Computed values

r2SCAN predicts that Ga2Se3 (gallium(III) selenide) [R3m] has a volume of the unit cell (hexagonal axes, 15 atoms) of 363.2 Å³.
PET-MAD-S 1.6 (machine-learned potential) gives ZrAg [Pm-3m] a volume of the unit cell of 40.74 Å³ and a number of atoms in the cell of 2.